Simulation summary

formula & symmetry & theory & result \\
\hline
Tb4Zn5Ge6 & Cmc21 & r2SCAN & E_hull 97 meV/atom; electronic density of states at the Fermi level N(EF) 0.23 per eV per atom; γ_bare 8.1 mJ/(mol K²); density 7.61 g/cc \\
MnFePt2 & Cmmm, No. 65 & r2SCAN & E_hull 33 meV/atom; cohesive energy per atom 5.33 eV/atom; electronic density of states at the Fermi level N(EF) 0.51 per eV per atom; γ_bare 4.76 mJ/(mol K²); density 14.54 g/cc; spin-orbit-corrected formation energy per atom -0.499 eV/atom \\
HfTi2Ni2Pd2As4 & Pm, No. 6 & r2SCAN & E_hull 16 meV/atom; cohesive energy per atom 4.84 eV/atom; electronic density of states at the Fermi level N(EF) 0.15 per eV per atom; γ_bare 4.0 mJ/(mol K²); density 8.52 g/cc; spin-orbit-corrected formation energy per atom -0.775 eV/atom \\
HfZrNb2Sn2 & I4mm, No. 107 & r2SCAN & E_hull 1 meV/atom; cohesive energy per atom 5.65 eV/atom; electronic density of states at the Fermi level N(EF) 0.46 per eV per atom; γ_bare 6.48 mJ/(mol K²); density 9.11 g/cc; spin-orbit-corrected formation energy per atom -0.410 eV/atom \\